Crystal, Space group, Theory, Result
Zn2CaTe3, "Cc, monoclinic", ensemble Monte Carlo (on r2SCAN's valleys corrected by HSE06), "relative decrease in electron velocity between the peak-velocity field and twice that field 30 %; electron v_d,max 1.17 10⁷ cm/s; field required for 90% of maximum electron velocity 24 kV/cm; MC-simulated electron mobility μ_n along the applied field 550 cm2/V·s; field E_p at the maximum of the electron velocity-field characteristic 32 kV/cm; average electron energy at 100 kV/cm 0.457 eV"
xenotime-type scandium arsenate, -, ensemble Monte Carlo (on r2SCAN's valleys corrected by HSE06), "relative decrease in electron velocity between the peak-velocity field and twice that field 21 %; electron v_d,max 1.42 10⁷ cm/s; field required for 90% of maximum electron velocity 510 kV/cm; MC-simulated electron mobility μ_n along the applied field 94 cm2/V·s; field E_p at the maximum of the electron velocity-field characteristic 860 kV/cm; average electron energy at 300 kV/cm 0.069 eV"
GaK3P2, "Ibam, orthorhombic", ensemble Monte Carlo (on r2SCAN's valleys corrected by HSE06), "relative decrease in electron velocity between the peak-velocity field and twice that field 34 %; electron v_d,max 1.28 10⁷ cm/s; field required for 90% of maximum electron velocity 48 kV/cm; MC-simulated electron mobility μ_n along the applied field 270 cm2/V·s; field E_p at the maximum of the electron velocity-field characteristic 63 kV/cm; average electron energy at 100 kV/cm 0.401 eV"
MgGa2SnN4, I-42m, ensemble Monte Carlo (on r2SCAN's valleys corrected by HSE06), "relative decrease in electron velocity between the peak-velocity field and twice that field 33 %; electron v_d,max 3.20 10⁷ cm/s; field required for 90% of maximum electron velocity 110 kV/cm; MC-simulated electron mobility μ_n along the applied field 2300 cm2/V·s; field E_p at the maximum of the electron velocity-field characteristic 150 kV/cm; average electron energy at 300 kV/cm 1.392 eV"